Computed values

Holes in rhombohedral Ag₆MgF₈ in R3̄ was studied in r²SCAN+SOC (remark: The undoped crystal's own electrons and holes change the coefficient by 10 μV/K or more up to 10¹⁸ per cm³ at 600 K and up to 10²⁰ at 900 K, and the second set's often at heavier doping and lower temperature too. Those values, of which some even have their sign reversed, hang on the gap, and on giving electrons and holes the same relaxation time. r2SCAN usually makes a gap too narrow. HSE06 gives these bands a gap of 2.28 eV; The holes are so heavy that they may hop rather than move in bands, which the calculation assumes), where its Seebeck coefficient at 300 K (doping 1e+18 per cm³) equals 849 μV/K, its Seebeck coefficient at 300 K (doping 1e+19 per cm³) equals 651 μV/K, its Seebeck coefficient at 300 K (doping 1e+20 per cm³) equals 452 μV/K and its Seebeck coefficient at 300 K (doping 1e+21 per cm³) equals 252 μV/K.
Electrons in triclinic Hf₇ZrO₁₆ in P1̄ was studied in r²SCAN+SOC, where its Seebeck coefficient at 300 K (doping 1e+18 per cm³) equals -590 μV/K, its Seebeck coefficient at 300 K (doping 1e+19 per cm³) equals -393 μV/K, its Seebeck coefficient at 300 K (doping 1e+20 per cm³) equals -205 μV/K and its Seebeck coefficient at 300 K (doping 1e+21 per cm³) equals -55 μV/K.
Within r²SCAN+SOC, electrons in tetragonal KAg₂PS₄ in I4̄2m is found to have a Seebeck coefficient at 300 K (doping 1e+18 per cm³) of -323 μV/K, a Seebeck coefficient at 300 K (doping 1e+19 per cm³) of -144 μV/K and a Seebeck coefficient at 300 K (doping 1e+20 per cm³) of -39 μV/K.
Electrons in monoclinic caesium hydrogen selenate in P2₁/c was studied in HSE06+SOC, where its Seebeck coefficient at 300 K (doping 1e+18 per cm³) equals -416 μV/K, its Seebeck coefficient at 300 K (doping 1e+19 per cm³) equals -224 μV/K and its Seebeck coefficient at 300 K (doping 1e+20 per cm³) equals -74 μV/K.
Holes in tetragonal ZnBeSe₂ in I4̄2d was studied in HSE06+SOC, where its Seebeck coefficient at 300 K (doping 1e+18 per cm³) equals 493 μV/K, its Seebeck coefficient at 300 K (doping 1e+19 per cm³) equals 298 μV/K, its Seebeck coefficient at 300 K (doping 1e+20 per cm³) equals 129 μV/K and its Seebeck coefficient at 300 K (doping 1e+21 per cm³) equals 43 μV/K.
Within HSE06+SOC, electrons in trigonal AgNbTeO₆ in P3̄1c is found to have a Seebeck coefficient at 300 K (doping 1e+18 per cm³) of -515 μV/K, a Seebeck coefficient at 300 K (doping 1e+19 per cm³) of -320 μV/K, a Seebeck coefficient at 300 K (doping 1e+20 per cm³) of -149 μV/K and a Seebeck coefficient at 300 K (doping 1e+21 per cm³) of -30 μV/K.
Holes in rhombohedral As₂SeS₂ in R3̄m was studied in r²SCAN+SOC (remark: The undoped crystal's own electrons and holes change the coefficient by 10 μV/K or more up to 10¹⁹ per cm³ at 900 K, and the second set's often at heavier doping and lower temperature too. Those values hang on the gap, and on giving electrons and holes the same relaxation time. r2SCAN usually makes a gap too narrow. HSE06 gives these bands a gap of 1.16 eV), where its Seebeck coefficient at 300 K (doping 1e+18 per cm³) equals 601 μV/K, its Seebeck coefficient at 300 K (doping 1e+19 per cm³) equals 403 μV/K, its Seebeck coefficient at 300 K (doping 1e+20 per cm³) equals 214 μV/K and its Seebeck coefficient at 300 K (doping 1e+21 per cm³) equals 82 μV/K.
Electrons in trigonal CaMg₂P₂ in P3̄m1 was studied in r²SCAN+SOC, where its Seebeck coefficient at 300 K (doping 1e+18 per cm³) equals -553 μV/K, its Seebeck coefficient at 300 K (doping 1e+19 per cm³) equals -356 μV/K, its Seebeck coefficient at 300 K (doping 1e+20 per cm³) equals -170 μV/K and its Seebeck coefficient at 300 K (doping 1e+21 per cm³) equals -43 μV/K.
Holes in rocksalt zirconium monocarbide was studied in HSE06+SOC, where its Seebeck coefficient at 300 K (doping 1e+18 per cm³) equals -9 μV/K, its Seebeck coefficient at 300 K (doping 1e+19 per cm³) equals -9 μV/K, its Seebeck coefficient at 300 K (doping 1e+20 per cm³) equals -9 μV/K and its Seebeck coefficient at 300 K (doping 1e+21 per cm³) equals -5 μV/K.
Within r²SCAN+SOC, electrons in cubic KMgBO₃ in P2₁3 is found to have a Seebeck coefficient at 300 K (doping 1e+18 per cm³) of -413 μV/K, a Seebeck coefficient at 300 K (doping 1e+19 per cm³) of -222 μV/K and a Seebeck coefficient at 300 K (doping 1e+20 per cm³) of -74 μV/K.
Within HSE06+SOC, electrons in orthorhombic Y₃WB₇ in Cmcm is found to have a Seebeck coefficient at 300 K (doping 1e+18 per cm³) of -28 μV/K, a Seebeck coefficient at 300 K (doping 1e+19 per cm³) of -29 μV/K, a Seebeck coefficient at 300 K (doping 1e+20 per cm³) of -35 μV/K and a Seebeck coefficient at 300 K (doping 1e+21 per cm³) of -28 μV/K.
Electrons in orthorhombic K₂NaAlP₂ in Ibam was studied in r²SCAN+SOC, where its Seebeck coefficient at 300 K (doping 1e+18 per cm³) equals -494 μV/K, its Seebeck coefficient at 300 K (doping 1e+19 per cm³) equals -299 μV/K, its Seebeck coefficient at 300 K (doping 1e+20 per cm³) equals -125 μV/K and its Seebeck coefficient at 300 K (doping 1e+21 per cm³) equals -44 μV/K.
Electrons in MgPSe2S in C2/m was studied in r²SCAN+SOC, where its Seebeck coefficient at 300 K (doping 1e+18 per cm³) equals -588 μV/K, its Seebeck coefficient at 300 K (doping 1e+19 per cm³) equals -391 μV/K, its Seebeck coefficient at 300 K (doping 1e+20 per cm³) equals -201 μV/K and its Seebeck coefficient at 300 K (doping 1e+21 per cm³) equals -56 μV/K.
Within HSE06+SOC, electrons in PdBr2 in C2/c is found to have a Seebeck coefficient at 300 K (doping 1e+18 per cm³) of -531 μV/K, a Seebeck coefficient at 300 K (doping 1e+19 per cm³) of -334 μV/K, a Seebeck coefficient at 300 K (doping 1e+20 per cm³) of -155 μV/K and a Seebeck coefficient at 300 K (doping 1e+21 per cm³) of -56 μV/K.
Electrons in rhombohedral thallium hexafluoroantimonate in R3̄m was studied in r²SCAN+SOC, where its Seebeck coefficient at 300 K (doping 1e+18 per cm³) equals -580 μV/K, its Seebeck coefficient at 300 K (doping 1e+19 per cm³) equals -383 μV/K, its Seebeck coefficient at 300 K (doping 1e+20 per cm³) equals -195 μV/K and its Seebeck coefficient at 300 K (doping 1e+21 per cm³) equals -61 μV/K.
Electrons in orthorhombic niobium oxytrifluoride in Cmcm was studied in HSE06+SOC, where its Seebeck coefficient at 300 K (doping 1e+18 per cm³) equals -570 μV/K, its Seebeck coefficient at 300 K (doping 1e+19 per cm³) equals -372 μV/K, its Seebeck coefficient at 300 K (doping 1e+20 per cm³) equals -180 μV/K and its Seebeck coefficient at 300 K (doping 1e+21 per cm³) equals -33 μV/K.